Computed values

With HSE06 + SOC, we obtain for hole carriers in zinc selenite (ZnSeO₃) in Pnma an absolute Seebeck coefficient S(T = 600 K) at doping level N = 1e+18 cm⁻³ of 750 μV K⁻¹, an absolute Seebeck coefficient S(T = 600 K) at doping level N = 1e+19 cm⁻³ of 552 μV K⁻¹, an absolute Seebeck coefficient S(T = 600 K) at doping level N = 1e+20 cm⁻³ of 355 μV K⁻¹ and an absolute Seebeck coefficient S(T = 600 K) at doping level N = 1e+21 cm⁻³ of 173 μV K⁻¹.
Calculations on Ni₂AuIO₆ in R3 (on the lattice of AgNi2IO6) with PBEsol+DMFT yield a maximum PM-phase persistent d-shell moment of 1.829 μ_B and a largest equal-time local magnetic moment of any d shell of 1.881 μ_B.
With r2SCAN, we obtain for AlMoMn₂ in Fm-3m a Mn 3d PDOS at E_F (states/eV/Mn atom) of 0.38, a Mo 4d PDOS at E_F (states/eV/Mo atom) of 0.44 and an Al 3p PDOS at E_F (states/eV/Al atom) of 0.17.
With PBEsol, we obtain for Ba₂Au₂Na₂TeSe₃ in P1 an ε_s of 11.8.
With vdW-DF3-opt2, we obtain for beta-selenium tetrachloride an enthalpy of formation of -0.54 eV per atom. Experimentally, SeCl4 (C2/c) has a formation enthalpy of -46.1 kcal/mol, or -0.4 eV/atom (298 K).
Calculations on CrTi₂ in I4/mmm with r2SCAN yield a Cr quadrupolar coupling magnitude of 1.30 MHz and a max. NQR freq. (Cr) of 0.651 MHz.
With r2SCAN+rVV10, we obtain for SiTe in Cmc21 (at 600 K) a phonon frequency at 50% of cumulative κ_lat (grain size 100 nm) of 68 cm-1 and a phonon frequency at 90% of cumulative κ_lat (grain size 100 nm) of 255 cm-1.
With r2SCAN+rVV10, we obtain for W3Te4S2 in P3m1 a calculated band-gap energy (incl. SOC) of 0.00 eV.
With r2SCAN+rVV10 shifted to the HSE06 gap, we obtain for PuAg₃Cl₆ in R-3 a long-wavelength refractive index of 1.85, an electronic contribution to the dielectric constant of 3.42, a refractive index at a wavelength of 589 nm of 1.88, a static electronic birefringence of 0.032, a refractive-index anisotropy at 589 nm of 0.037 and a V_d of 38.
Calculations on C2/c GdNbO₄(010)/R-3m Sb₂Te₃(0001) with r2SCAN+rVV10 yield a work of interfacial separation of 0.332 J m-2, a shortest nearest-neighbor distance across the interface of 3.17 Å and a dipole-induced potential shift at the interface of 0.139 eV.
Calculations on BiLa₃PN in P2₁/m with r2SCAN+rVV10 yield a La 5d PDOS at E_F (states/eV/La atom) of 0.024, a La 4f PDOS at E_F (states/eV/La atom) of 0.006, a Bi 6s PDOS at E_F (states/eV/Bi atom) of 0.00, a Bi 6p PDOS at E_F (states/eV/Bi atom) of 0.083, a P 3p PDOS at E_F (states/eV/P atom) of 0.015 and a N 2p PDOS at E_F (states/eV/N atom) of 0.005.
With r2SCAN with HSE06 band edges, we obtain for a N atom occupying an O lattice site in In₆PtGe₂O₉ in Fm-3m (site 32f at 0.35 0.35 0.35, in the growth that favours it most) a formation energy in the -1 charge state with the Fermi level at the valence band maximum of 2.63 eV.